## La3Au4Zn4 (Immm, no. 71)
r2SCAN meta-GGA results
mean Bader basin volume V_Bader of La: 22.6 Å3
mean Bader basin volume V_Bader of Au: 27.4 Å3
mean Bader basin volume V_Bader of Zn: 17.1 Å3

## Ca3Fe2N4 (Imm2)
r2SCAN meta-GGA results
mean Bader basin volume V_Bader of Ca: 13.5 Å3
mean Bader basin volume V_Bader of Fe: 16.3 Å3
mean Bader basin volume V_Bader of N: 18.3 Å3

## SrLaIn (P3m1, no. 156)
r2SCAN meta-GGA results
mean Bader basin volume V_Bader of Sr: 23.4 Å3
mean Bader basin volume V_Bader of La: 31.0 Å3
mean Bader basin volume V_Bader of In: 51.9 Å3

## IrSn3S (C2/c, no. 15)
r2SCAN meta-GGA results
mean Bader basin volume V_Bader of Ir: 24.9 Å3
mean Bader basin volume V_Bader of Sn: 22.4 Å3
mean Bader basin volume V_Bader of S: 27.0 Å3

## NdAuSb (P63/mmc)
r2SCAN meta-GGA results
mean Bader basin volume V_Bader of Nd: 20.9 Å3
mean Bader basin volume V_Bader of Au: 25.5 Å3
mean Bader basin volume V_Bader of Sb: 31.4 Å3

## Fe (P6_3/mmc, no. 194)
r2SCAN meta-GGA results
mean Bader basin volume V_Bader of Fe: 12.2 Å3

## SrWO4 (Cmc2_1, no. 36)
r2SCAN meta-GGA results
mean Bader basin volume V_Bader of Sr: 16.3 Å3
mean Bader basin volume V_Bader of W: 8.8 Å3
mean Bader basin volume V_Bader of O: 13.9 Å3

## Cr3SnN (P-4m2, no. 115)
r2SCAN meta-GGA results
mean Bader basin volume V_Bader of Cr: 11.6 Å3
mean Bader basin volume V_Bader of Sn: 24.1 Å3
mean Bader basin volume V_Bader of N: 10.6 Å3

## V12NiPt3 (Pmmm, no. 47)
r2SCAN meta-GGA results
mean Bader basin volume V_Bader of V: 11.0 Å3
mean Bader basin volume V_Bader of Ni: 16.4 Å3
mean Bader basin volume V_Bader of Pt: 22.3 Å3

## Sr2Ca6Mg (C2/m, no. 12)
r2SCAN meta-GGA results
mean Bader basin volume V_Bader of Sr: 30.5 Å3
mean Bader basin volume V_Bader of Ca: 44.0 Å3
mean Bader basin volume V_Bader of Mg: 65.1 Å3

## SrB2S4 (R-3, no. 148)
r2SCAN meta-GGA results
mean Bader basin volume V_Bader of Sr: 20.7 Å3
mean Bader basin volume V_Bader of B: 4.3 Å3
mean Bader basin volume V_Bader of S: 31.7 Å3

## Ba2Co5P4 (C2/m, no. 12)
r2SCAN meta-GGA results
mean Bader basin volume V_Bader of Ba: 25.1 Å3
mean Bader basin volume V_Bader of Co: 11.5 Å3
mean Bader basin volume V_Bader of P: 18.8 Å3

## MoCo2Zn2 (Cmmm)
r2SCAN meta-GGA results
mean Bader basin volume V_Bader of Mo: 13.8 Å3
mean Bader basin volume V_Bader of Co: 12.2 Å3
mean Bader basin volume V_Bader of Zn: 14.2 Å3

## Cr3Ir7 (C2/m)
r2SCAN meta-GGA results
mean Bader basin volume V_Bader of Cr: 9.0 Å3
mean Bader basin volume V_Bader of Ir: 15.8 Å3

## La2Fe (Pnma, no. 62)
r2SCAN meta-GGA results
mean Bader basin volume V_Bader of La: 27.5 Å3
mean Bader basin volume V_Bader of Fe: 29.5 Å3

## Ca3Rh (P6_3/m, no. 176)
r2SCAN meta-GGA results
mean Bader basin volume V_Bader of Ca: 21.1 Å3
mean Bader basin volume V_Bader of Rh: 56.9 Å3

## Cs2PdBr2Cl2 (Cmmm, no. 65)
r2SCAN+rVV10 results
mean Bader basin volume V_Bader of Cs: 37.6 Å3
mean Bader basin volume V_Bader of Pd: 24.7 Å3
mean Bader basin volume V_Bader of Br: 39.0 Å3
mean Bader basin volume V_Bader of Cl: 31.8 Å3

## IrZn4Ga (C2/c, no. 15)
r2SCAN meta-GGA results
mean Bader basin volume V_Bader of Ir: 20.7 Å3
mean Bader basin volume V_Bader of Zn: 13.1 Å3
mean Bader basin volume V_Bader of Ga: 13.8 Å3

## BaIrO3 (P63mc)
r2SCAN meta-GGA results
mean Bader basin volume V_Bader of Ba: 23.5 Å3
mean Bader basin volume V_Bader of Ir: 11.9 Å3
mean Bader basin volume V_Bader of O: 12.8 Å3

## BaIn(AsO4)2 (C2/m, no. 12)
r2SCAN meta-GGA results
mean Bader basin volume V_Bader of Ba: 25.6 Å3
mean Bader basin volume V_Bader of In: 11.3 Å3
mean Bader basin volume V_Bader of As: 8.1 Å3
mean Bader basin volume V_Bader of O: 16.5 Å3

## V2Ru3Pt (I4_1/amd, no. 141)
r2SCAN meta-GGA results
mean Bader basin volume V_Bader of V: 9.5 Å3
mean Bader basin volume V_Bader of Ru: 15.5 Å3
mean Bader basin volume V_Bader of Pt: 16.8 Å3

## Mg3Pt4B3 (I-43d)
r2SCAN meta-GGA results
mean Bader basin volume V_Bader of Mg: 4.9 Å3
mean Bader basin volume V_Bader of Pt: 21.8 Å3
mean Bader basin volume V_Bader of B: 9.0 Å3

## K2MoO3(C2O4)·H2O (P2_1/c, no. 14)
r2SCAN+U+rVV10 results
mean Bader basin volume V_Bader of K: 19.2 Å3
mean Bader basin volume V_Bader of Mo: 9.0 Å3
mean Bader basin volume V_Bader of H: 2.2 Å3
mean Bader basin volume V_Bader of C: 5.3 Å3
mean Bader basin volume V_Bader of O: 16.8 Å3

## Ca2PtZn (P2_1/m, no. 11)
r2SCAN meta-GGA results
mean Bader basin volume V_Bader of Ca: 15.4 Å3
mean Bader basin volume V_Bader of Pt: 38.5 Å3
mean Bader basin volume V_Bader of Zn: 28.1 Å3